CrO₁₂Ru₂Sr₆ (C2/m, #12), 99Ru Mössbauer parameters
functional: r2SCAN
isomer shift against Ru metal (Ru): -0.14 mm/s

FeRuTaZn (F4̄3m, #216), 99Ru Mössbauer parameters
functional: r2SCAN
isomer shift against Ru metal (Ru): -0.13 mm/s
quadrupole coupling (Ru): 0.02 mm/s
field gradient Vzz (Ru): 0.21 ×10²¹ V/m²
field gradient's asymmetry (Ru): 0.00

ScHfRuIr (F-43m), 99Ru Mössbauer spectrum
functional: r2SCAN
isomer shift against Ru metal (Ru): -0.20 mm/s
quadrupole coupling (Ru): 0.00 mm/s

Ag₄RuY₅ (P4/mmm, #123), 99Ru Mössbauer parameters
functional: r2SCAN
isomer shift against Ru metal (Ru): -0.15 mm/s
quadrupole coupling (Ru): 0.11 mm/s
field gradient Vzz (Ru): 1.40 ×10²¹ V/m²
field gradient's asymmetry (Ru): 0.00

Mg2RuGa6 (P-3m1), 99Ru Mössbauer spectrum
functional: r2SCAN
isomer shift against Ru metal (Ru): -0.52 mm/s
quadrupole coupling (Ru): -0.43 mm/s
field gradient Vzz (Ru): -5.57 ×10²¹ V/m²
field gradient's asymmetry (Ru): 0.00